Q: What does AMSET without the carriers' screening of phonons (r2SCAN's bands fitted to HSE06's, with spin-orbit coupling) give for Cd₄Se₃Te (Pmm2, no. 25)?
A: The polar optical phonon (POP) fraction of intrinsic hole scattering at 600 K is 91 %, the p-type power factor anisotropy at 600 K (AMSET, best-axis peak over worst-axis value at the same doping) is 5.3, the maximum p-type power factor along the best axis at 600 K from AMSET is 11.0 μW/(cm K²), the hole conductivity σp from AMSET (10¹⁹ holes/cm³, 600 K) is 18 S/cm and the hole mobility at p = 10¹⁹ cm⁻³ and 600 K (AMSET) is 11 cm²/(V s).

Q: What does AMSET without the carriers' screening of phonons (r2SCAN's bands fitted to HSE06's, with spin-orbit coupling) give for MgSn4Te5 (C2/m) (temperature: 600, bands: hse06, carriers: holes, doping: 19)?
A: The polar optical phonon (POP) fraction of intrinsic hole scattering at 600 K is 90 %, the hole POP scattering rate at 600 K (undoped crystal) is 44.7 per ps and the AMSET-predicted Seebeck coefficient α at nh = 10¹⁹ cm⁻³ and T = 600 K is 194 μV K⁻¹.